Formula; Symmetry; Functional; Remark; Pockels tensor component r41 [pm/V]
cubic MgZrIrAl; F-43m, #216; DFT-r2SCAN; signs depend on the cell's orientation; -0.34